Computed values

NbPt3 in P63/mmc
functional: PBEsol
volume of the conventional unit cell (8 atoms): 123.1 Å³

Al6AgTi in P4/mmm
functional: HISS
volume of the conventional unit cell: 128.4 Å³
number of atoms in the cell: 8

Ti6Ni5Cu in P-1
functional: r2SCAN
volume of the conventional unit cell (Z = 1): 162.5 Å³

NaGeP in R3m
functional: LDA
volume of the conventional unit cell (hexagonal axes, 9 atoms): 188.0 Å³

Al2AsSb in Ima2
functional: PBEsol
volume of the conventional unit cell: 832.8 Å³
number of formula units Z: 8

MnNbAl in P63/mmc
functional: HSEsol
volume of the conventional unit cell (6 atoms): 94.77 Å³

CaCsGeSe3 in P-31m
functional: PBE
volume of the conventional unit cell (12 atoms): 407.5 Å³
volume per atom: 33.96 Å³

SmAsSe in P4/nmm
functional: PBEsol
volume of the conventional unit cell: 134.5 Å³
number of atoms in the cell: 6